Computed values

## CdIn2SiAs4 in I-42m
DFT-r2SCAN results
electron-phonon contribution to the band gap temperature coefficient at 300 K (fixed lattice): -0.18 meV/K
electron-phonon zero-point renormalization of the band gap (fixed lattice): -29 meV
explicit electron-phonon contribution to the E_g shift at 300 K (zero-point plus thermal): -68 meV

## ordered Mg₀.₅Cd₀.₅O in R3̄m
DFT-r2SCAN results
electron-phonon contribution to the band gap temperature coefficient at 300 K (fixed lattice): -0.50 meV/K
electron-phonon zero-point renormalization of the band gap (fixed lattice): -364 meV
explicit electron-phonon contribution to the E_g shift at 300 K (zero-point plus thermal): -433 meV

## ordered In₀.₇₅Ga₀.₂₅P in P4̄3m
DFT-r2SCAN results
slope of E_g(T) at 300 K from lattice expansion alone: -0.08 meV/K
ΔE_g from zero-point lattice expansion: -26 meV
thermal expansion (TE) correction to the static-lattice bandgap at 300 K: -35 meV

## Mg₃MoN₄ in Pmn2₁
DFT-r2SCAN results
dE_g/dT at 300 K: -0.59 meV/K
ΔE_g(ZPR): -437 meV
band gap renormalization at 300 K: -534 meV
ΔE_g (0 K → 300 K): -97 meV
Tr(ε_∞)/3: 4.90

## half-Heusler TiPtSn in F4̄3m
DFT-r2SCAN results
electron-phonon contribution to the band gap temperature coefficient at 300 K (fixed lattice): -0.17 meV/K
electron-phonon zero-point renormalization of the band gap (fixed lattice): -29 meV
explicit electron-phonon contribution to the E_g shift at 300 K (zero-point plus thermal): -65 meV

## normal spinel MgAl₂O₄
DFT-r2SCAN results
dE_g/dT at 300 K: -0.71 meV/K
ΔE_g(ZPR): -801 meV
band gap renormalization at 300 K: -893 meV
ΔE_g (0 K → 300 K): -92 meV
Tr(ε_∞)/3: 2.90
measured: electronic permittivity 3 (from n squared)

## cubic BAs
DFT-r2SCAN results
dE_g/dT at 300 K: -0.16 meV/K
ΔE_g(ZPR): -90 meV
band gap renormalization at 300 K: -115 meV
ΔE_g (0 K → 300 K): -25 meV
Tr(ε_∞)/3: 9.30